Formula, Symmetry, Functional, Result
Cs2KLuF6, Fm-3m, r²SCAN shifted to the HSE06 gap, static refractive index n(0) 1.46; high-frequency dielectric constant 2.13; index of refraction at 589 nm 1.47; Abbe value 100; lowest photon energy with direct absorption coefficient α_dir ≥ 1 μm⁻¹ 8.78 eV; calculated energy difference ΔE (absorption onset minus band gap) 0.28 eV
Zr3Ga5, Cmcm, DFT (r2SCAN), optical reflectivity R at 450 nm 51 %; optical reflectivity R at 550 nm 49 %; optical reflectivity R at 633 nm 50 %; optical reflectivity R at 650 nm 51 %